BaMn2F6 (P-31m) was studied in r2SCAN+U, where its NN Mn–F separation equals 2.12 Å and its NN Ba–F separation equals 2.62 Å.
A neutral In-on-P antisite in In3GaPAs3 (P1) (32-atom cell, from the pure elements) was studied in LDA (remark: doubtful: it includes the strain energy of another functional's geometry), where its E_form equals 2.07 eV.
Free carriers (electrons) in Cu3S2Se2Ta (No. 35) was studied in r2SCAN + SOC, where its Seebeck coefficient (1e+18 cm⁻³ doping, 300 K) equals -630 uV/K, its Seebeck coefficient (1e+19 cm⁻³ doping, 300 K) equals -432 uV/K, its Seebeck coefficient (1e+20 cm⁻³ doping, 300 K) equals -240 uV/K and its Seebeck coefficient (1e+21 cm⁻³ doping, 300 K) equals -80 uV/K.
The (10-10) surface of HfMn4Nb (No. 186) was studied in PBEsol, where its vacuum work function equals 3.99 eV.
Within r2SCAN shifted to the HSE06 gap, Ag2InO4Y (No. 164) is found to have a n∞ of 2.11, an ε_inf of 4.44, a real part of the complex refractive index at 589 nm of 2.18, a Δn(λ → ∞) of 0.078, a birefringence Δn at 589 nm of 0.101 and an optical absorption edge at 1 μm⁻¹ (direct transitions only) of 3.54 eV.
Within r2SCAN with HSE06 band edges, carbon incorporated on the nitrogen sublattice in Hf2N2O (No. 1) (Wyckoff site 1a, x = 0.98, y = 0.2, z = 0.92) is found to have a charge-state transition level (0/1+) referenced to the VBM of 0.83 eV, a charge-state transition level (0/1+) under the CBM of 2.34 eV, a charge-state transition level (1-/0) referenced to the VBM of 1.26 eV and a charge-state transition level (1-/0) under the CBM of 1.91 eV.
Within HSE06, Co2O6Sr3 (No. 139) is found to have a largest atomic spin magnetic moment of 2.065 μB.
The oxygen interstitial in As2Ni3Sc (No. 12) was studied in LDA, where its single-atom oxygen binding energy in the host equals 1.89 eV, its volume change on inserting one O atom equals 8.3 Å³ and its net cell magnetic moment change ΔM for one added O atom equals 0.00 μB.
ordered Mg0.6Hg0.1Zn0.3 (No. 186) was studied in r2SCAN, where its hyperbolic window width ΔE equals 0.00 eV, its chroma equals 1, its CIELAB lightness equals 92, its CIELAB a* equals 0.00, its CIELAB yellow-blue coordinate b* equals 1 and its minimum ħω_p over polarizations equals 4.29 eV.
In3Ga2F9 (R-3c) was studied in r2SCAN shifted to the HSE06 gap, where its RI at 589 nm (polarization ⊥ c) equals 1.86 and its index of refraction for c-polarized light (589 nm) equals 1.83.
Ba2Ag4Au3In (P-4m2) was studied in r2SCAN, where its E_f equals -0.39 eV/atom.
Al10O16Zn (No. 160) was studied in r2SCAN, where its valence-band hole effective mass within the ab plane equals 6.5 mₑ and its hole eff. mass (c direction) equals 10 mₑ.
Within HSE03, AgPd2Zn (No. 123) (remark: without LO-TO splitting) is found to have an ω_max(Γ) of 205 cm-1.
C4NbVW2 (No. 35) was studied in r2SCAN+SOC, where its volume equals 10.4 Å^3/atom.
Bi3O2SeSCl (P4/nmm) was studied in r2SCAN+rVV10, where its bulk elastic modulus equals 66 GPa.
Within r2SCAN, Ba2LaO6Ru (No. 12) is found to have a magnitude of CQ(La) of 12.7 MHz, a highest ν_NQR(La) of 2.48 MHz, a principal component of the electric field gradient at the ruthenium site of 0.29 ×10²¹ V/m², a (Vxx − Vyy)/Vzz at the Ru site of 0.30, a magnitude of CQ(Ru) of 3.24 MHz and a highest ν_NQR(Ru) of 0.956 MHz.
Within r2SCAN+rVV10, C4H12Si (No. 62) is found to have an avg. Bader charge (Si) of 2.93 e, an avg. Bader charge (C) of -0.78 e and an avg. Bader charge (H) of 0.02 e.
Ba3Pb4 (No. 71) was studied in r2SCAN, where its DOS within ~0.2 eV of EF equals 0.596 states/eV per atom.
Within HSE06, Na2CrBr4 (C2/m) is found to have a calculated direct band gap of 3.18 eV.
Within optB86b-vdW, molybdenum disilicide (No. 62) is found to have a DOS within ~0.4 eV of EF of 0.112 states/eV per atom.
Ba3Ir2O7 (No. 139) was studied in r2SCAN, where its Ba 5p electron count per atom (filled states) equals 5.9, its band center ε_5p − EF of occupied Ba states equals -12.08 eV, its Ir 5d electron count per atom (filled states) equals 6.7, its band center ε_5d − EF of occupied Ir states equals -3.87 eV, its O 2p electron count per atom (filled states) equals 5.0 and its band center ε_2p − EF of occupied O states equals -3.87 eV.
Within r2SCAN+rVV10, PrRbSe4 (No. 125) is found to have an energy spacing of the two uppermost valence bands of 0.66 eV.
Within PBEsol, CuMnSb (No. 129) is found to have a volume of 16.5 Å^3/atom.
ZrNiP (P-6m2) was studied in r2SCAN, where its principal component of the electric field gradient at the zirconium site equals 1.41 ×10²¹ V/m², its (Vxx − Vyy)/Vzz at the Zr site equals 0.00, its magnitude of CQ(Zr) equals 6.00 MHz, its highest ν_NQR(Zr) equals 1.80 MHz, its principal component of the electric field gradient at the nickel site equals -0.62 ×10²¹ V/m² and its (Vxx − Vyy)/Vzz at the Ni site equals 0.00.
Within r2SCAN+rVV10, AuNiTe (No. 8) is found to have a volume of 18.6 Å^3/atom.
Within PBEsol, VCoGe (P63/mmc) (-1.6% biaxial strain in the (0001) plane) is found to have an elastic strain energy of 8.907 meV/atom and a mean in-plane normal stress in the tension-positive convention of -7.309 GPa.
Within r2SCAN, B2Li4N4Ra (No. 15) is found to have a hole effective mass mh* at 9° from the (001) normal of 0.73 mₑ, a mh at 9° to [100] of 2.3 mₑ and a b-axis hole effective mass of 5.1 mₑ.
CoFe4RhSi2 (No. 115) was studied in r2SCAN, where its net magnetic moment μ equals 1.29 μB per atom.
AlGa2Zn (No. 123) was studied in r2SCAN, where its Al 3p electron count per atom (filled states) equals 2.1 and its band center ε_3p − EF of occupied Al states equals -4.91 eV.
TlPbSbBr6 (P-31c) was studied in r2SCAN+rVV10, where its E_f equals -0.82 eV/atom.
K2UGeS4 (P2/m) was studied in r2SCAN+rVV10, where its U-site μ_spin magnitude (incl. SOC) equals 1.79 μB.
Within r2SCAN, PdPt9Zr2 (No. 123) is found to have a plasma energy of 4.06 eV, a Fermi velocity vF (rms) of 3.50 ×10⁵ m/s, a ρ·λ of 12.2 ×10⁻¹⁶ Ω m², a minimum plasma energy ħω_p of 2.96 eV, a maximum plasma frequency of 4.51 eV and a best-axis ρλ of 10.1 ×10⁻¹⁶ Ω m².